r2SCAN + spin-orbit coupling predicts that hole-type charge carriers in HfTi2Ni4As4 (Pm, No. 6) (remark: The undoped crystal's own electrons and holes change the coefficient by 10 μV/K or more up to 10²⁰ per cm³ at 300 K, up to 10²¹ at 600 K and up to 10²¹ at 900 K, and the second set's often at heavier doping and lower temperature too. Those values, of which some even have their sign reversed, hang on the overlap, and on giving electrons and holes the same relaxation time. r2SCAN can close a real gap. HSE06 gives these bands no gap) has a 600 K Seebeck coefficient when doped to 1e+18 carriers per cubic centimeter of -2 μV/K, a 600 K Seebeck coefficient when doped to 1e+19 carriers per cubic centimeter of -2 μV/K, a 600 K Seebeck coefficient when doped to 1e+20 carriers per cubic centimeter of 2 μV/K and a 600 K Seebeck coefficient when doped to 1e+21 carriers per cubic centimeter of 26 μV/K.
r2SCAN meta-GGA gives Hf2Nb4C3P3 (C2/c, No. 15) a ρλ along the worst axis of 27.2 ×10⁻¹⁶ Ω m².